DFT results

Compound & Space group & Functional & Superconducting temperature by anisotropic Eliashberg theory in r2SCAN [K] \\
\hline
Nb$_6$C$_5$N & C2/m, no. 12 & anisotropic Eliashberg theory in r2SCAN & 16.7 \\